{"compound": "orthorhombic Sb3Sc5", "space_group": "Pnma", "method": "r2SCAN+rVV10, with faces that a learned potential relaxed and DFT didn't", "energy of formation of a 5 nm nanocrystal based on surface slabs optimised with an ML potential instead of DFT [eV atom⁻¹]": -0.768}